DFT results

| compound | symmetry | functional | result |
|---|---|---|---|
| orthorhombic CaIn2Te4 | Cccm | r²SCAN+rVV10 and r²SCAN | hole Fröhlich parameter αh 0.930; binding energy of the hole polaron 18 meV; m_pol (holes) 0.53 m₀; effective longitudinal optical phonon frequency 19 meV |
| monoclinic LuTa3O9 | P2_1/m | HSE06 | calculated VBM–CBM gap 5.0 eV |